Simulation summary

crystal; symmetry; functional; result
rhombohedral Na2InPuBr6; R3; r2SCAN+U; magnetization 0.17 T
cubic Ti6PdPt; Pm-3; DFT (r2SCAN); "magnetization 0.091 T; spin polarisation at the Fermi level 1 %"
hexagonal Rb2MnPo2S6; P63/mcm; r2SCAN+rVV10; magnetization 0.19 T
monoclinic Ba2Cu; C2/m; DFT (r2SCAN); "magnetization 0.015 T; spin polarisation at the Fermi level 10 %"
monoclinic RbPdPuS3; P21/m; r2SCAN+rVV10; "magnetization 0.29 T; spin polarisation at the Fermi level 35 %"
LaMgFe4; F-43m; DFT (r2SCAN); "magnetization 1.11 T; spin polarisation at the Fermi level -46 %"
Ca2BN2; I4/mmm; DFT (r2SCAN); "magnetization 0.11 T; spin polarisation at the Fermi level 74 %"
monoclinic Fe3ZnSb8; P2/m; DFT (r2SCAN); "magnetization 0.031 T; spin polarisation at the Fermi level 0.0 %"
orthorhombic CsSr2PuCl8; Pmmm; r2SCAN+rVV10; magnetization 0.16 T
Y5PtIn4; P4/mmm; DFT (r2SCAN); "magnetization 0.007 T; spin polarisation at the Fermi level -1 %"
cubic Ti3Zn3C; Fd-3m; DFT (r2SCAN); "magnetization 0.12 T; spin polarisation at the Fermi level 23 %"
monoclinic BaMnNpO5; C2/c; r2SCAN+U; magnetization 0.52 T
triclinic AcAg2HgF8; P-1; DFT (r2SCAN); "magnetization 0.062 T; spin polarisation at the Fermi level -100 %"
cubic Fr2KPuBr6; Fm-3m; r2SCAN+rVV10; magnetization 0.14 T
VFe2Ni6; C2/m; DFT (r2SCAN); "magnetization 0.92 T; spin polarisation at the Fermi level -36 %"
monoclinic LaMgNiFeO6; Pc; r2SCAN+U; magnetization 0.55 T